Calculations on La5CSe4 (I4) with r2SCAN+SOC yield a cell volume V (20 atoms) of 543.9 Å³ and a volume per atom of 27.19 Å³.
With r2SCAN meta-GGA, we obtain for scheelite-type AgTcO4 (I41/a) a volume of the conventional unit cell of 324.7 Å³ and a number of formula units Z of 4.
Calculations on lead tin sulfide (PbSn2S3) (P-3m1, no. 164) with DFT (PBEsol) yield a cell volume V (Z = 1) of 146.1 Å³.
With r2SCAN+rVV10, we obtain for B1 S1 Zr2 (P63/mmc, no. 194) a cell volume V of 131.4 Å³ and a number of formula units Z of 2.
With HSE06+D3(BJ), we obtain for S1 Sb4 Se3 Te2 (R3m, no. 160) a conventional cell volume (hexagonal axes) of 796.2 Å³ and a number of formula units Z of 3.
Calculations on intermetallic MgPd2Ag (Fm-3m, no. 225) with DFT-LDA yield a unit cell volume (Z = 4) of 240.0 Å³.
Calculations on LaP2 (lanthanum diphosphide) (Fm-3m, no. 225) with HSEsol yield a cell volume V (12 atoms) of 304.3 Å³.
Calculations on intermetallic Mo3Ru2Cu3 (P-4m2, no. 115) with DFT (PBEsol) yield a cell volume (Z = 1) of 107.6 Å³ and a volume per atom of 13.45 Å³.
Calculations on Ir2B3 (P63/mmc) with mBEEF yield a unit cell volume (Z = 2) of 99.34 Å³.
Calculations on intermetallic NbMo2In9 (Fmmm, no. 69) with PET-OMat-S (machine-learned potential) yield a unit cell volume (48 atoms) of 1004 Å³.
With DFT (PBEsol), we obtain for zirconium hafnium oxide (ZrHfO4) (P21/c, no. 14) a volume of the conventional unit cell of 151.1 Å³ and a number of formula units Z of 2.
With PBE0, we obtain for inyoite (CaB3O3(OH)5·4H2O) a unit-cell volume (Z = 4) of 995.3 Å³.
Calculations on tungsten technetium silicide (W3TcSi8) (Cmcm, no. 63) with r2SCAN meta-GGA yield a unit cell volume (48 atoms) of 637.9 Å³ and a volume per atom of 13.29 Å³.
Calculations on Ag2 Ge1 Hg1 Se4 (I-42m, no. 121) with r2SCAN meta-GGA yield a volume of the unit cell of 425.6 Å³ and a number of atoms in the cell of 16.
With DFT (PBEsol), we obtain for GaInP2 (P3m1) a conventional cell volume of 90.75 Å³ and a number of formula units Z of 1.
With DFT (PBEsol), we obtain for intermetallic Ru3PtCu2Al6 (I4mm, no. 107) a volume of the unit cell of 316.7 Å³ and a number of atoms in the cell of 24.
Calculations on cubic barium metatitanate (Pm-3m, no. 221) with rigid-ion Morse (force field) yield a volume of the unit cell (Z = 1) of 64.12 Å³.
With r2SCAN meta-GGA, we obtain for silver platinum aluminum oxide (AgPtAl2O4) (P2/m, no. 10) a unit-cell volume (Z = 1) of 85.76 Å³ and a volume per atom of 10.72 Å³.
With r2SCAN meta-GGA, we obtain for Ge1 La1 Mn2 N1 (Cmcm, no. 63) a conventional cell volume (20 atoms) of 333.2 Å³.
With DFT (PBEsol), we obtain for Ag3 P1 Se4 (Pmn21, no. 31) a cell volume (16 atoms) of 372.4 Å³.
With DFT (PBEsol), we obtain for intermetallic TaNbAl6 (P4/mmm, no. 123) a cell volume V of 124.7 Å³, a number of formula units Z of 1 and a volume per atom of 15.59 Å³.
Calculations on intermetallic Fe13Ir3 (Pm-3m, no. 221) with r2SCAN meta-GGA yield a unit-cell volume of 199.2 Å³ and a number of formula units Z of 1.
With r2SCAN+rVV10, we obtain for Rb2PdI2Br4 (I4/mmm) a unit cell volume (Z = 2) of 601.4 Å³.
With SevenNet-0 (machine-learned potential), we obtain for PrCuO3 (R-3c) a volume of the conventional unit cell (hexagonal axes) of 348.0 Å³, a number of atoms in the cell of 30 and a volume per atom of 11.60 Å³.